First-principles data

DFT-r2SCAN gives the cobalt indium germanide Co4InGe6 in I-42m, #121 a reflectance (λ = 450 nm) of 49 %, a reflectance (λ = 550 nm) of 48 %, a reflectance (λ = 633 nm) of 46 % and a reflectance (λ = 650 nm) of 45 %.
DFT-r2SCAN predicts that YZrAs2 in R-3m has a reflectance (λ = 450 nm) of 38 %, a reflectance (λ = 550 nm) of 35 %, a reflectance (λ = 633 nm) of 33 % and a reflectance (λ = 650 nm) of 33 %.
DFT-r2SCAN gives CaNiAl3 intermetallic in Pnma, #62 a reflectance (λ = 450 nm) of 54 %, a reflectance (λ = 550 nm) of 52 %, a reflectance (λ = 633 nm) of 52 % and a reflectance (λ = 650 nm) of 52 %.
DFT-r2SCAN gives ScHf2Rh2 intermetallic in Cmcm, #63 a reflectance (λ = 450 nm) of 42 %, a reflectance (λ = 550 nm) of 48 %, a reflectance (λ = 633 nm) of 54 % and a reflectance (λ = 650 nm) of 55 %.
DFT-r2SCAN predicts that YNi4In intermetallic in F-43m, #216 has a reflectance (λ = 450 nm) of 45 %, a reflectance (λ = 550 nm) of 49 %, a reflectance (λ = 633 nm) of 57 % and a reflectance (λ = 650 nm) of 61 %.
DFT-r2SCAN predicts that Zn3Ga in I4/mmm has a reflectance (λ = 450 nm) of 82 %, a reflectance (λ = 550 nm) of 78 %, a reflectance (λ = 633 nm) of 88 % and a reflectance (λ = 650 nm) of 90 %.
DFT-r2SCAN predicts that Sc3Ru2Cd intermetallic in P4/mmm, #123 has a reflectance (λ = 450 nm) of 43 %, a reflectance (λ = 550 nm) of 44 %, a reflectance (λ = 633 nm) of 45 % and a reflectance (λ = 650 nm) of 45 %.
DFT-r2SCAN predicts that Pt2Ag5 intermetallic in C2/m, #12 has a reflectance (λ = 450 nm) of 53 %, a reflectance (λ = 550 nm) of 59 %, a reflectance (λ = 633 nm) of 62 % and a reflectance (λ = 650 nm) of 63 %.
DFT-r2SCAN gives La2ScPt4Zn3 in P-4m2 a reflectance (λ = 450 nm) of 40 %, a reflectance (λ = 550 nm) of 50 %, a reflectance (λ = 633 nm) of 54 % and a reflectance (λ = 650 nm) of 55 %.
DFT-r2SCAN predicts that the palladium telluride Pd2Te in Pnma, #62 has a reflectance (λ = 450 nm) of 45 %, a reflectance (λ = 550 nm) of 48 %, a reflectance (λ = 633 nm) of 55 % and a reflectance (λ = 650 nm) of 57 %.
DFT-r2SCAN predicts that MnNiPtZn intermetallic in I-4m2, #119 has a reflectance (λ = 450 nm) of 63 %, a reflectance (λ = 550 nm) of 65 %, a reflectance (λ = 633 nm) of 65 % and a reflectance (λ = 650 nm) of 65 %.
DFT-r2SCAN gives the strontium cobalt nitride SrCoN in P42/mmc, #131 a reflectance (λ = 450 nm) of 42 %, a reflectance (λ = 550 nm) of 46 %, a reflectance (λ = 633 nm) of 40 % and a reflectance (λ = 650 nm) of 38 %.
DFT-r2SCAN gives Y4Pt2Zn in R-3m a reflectance (λ = 450 nm) of 30 %, a reflectance (λ = 550 nm) of 47 %, a reflectance (λ = 633 nm) of 58 % and a reflectance (λ = 650 nm) of 59 %.
DFT-r2SCAN gives Zr3InC2 MAX phase a reflectance (λ = 450 nm) of 44 %, a reflectance (λ = 550 nm) of 49 %, a reflectance (λ = 633 nm) of 49 % and a reflectance (λ = 650 nm) of 48 %.
DFT-r2SCAN predicts that the lanthanum rhodium palladium antimonide La2RhPd4Sb3 in P-4m2, #115 has a reflectance (λ = 450 nm) of 40 %, a reflectance (λ = 550 nm) of 45 %, a reflectance (λ = 633 nm) of 47 % and a reflectance (λ = 650 nm) of 49 %.
DFT-r2SCAN predicts that LaIrAuGa2 in P4/nmm has a reflectance (λ = 450 nm) of 54 %, a reflectance (λ = 550 nm) of 57 %, a reflectance (λ = 633 nm) of 61 % and a reflectance (λ = 650 nm) of 61 %.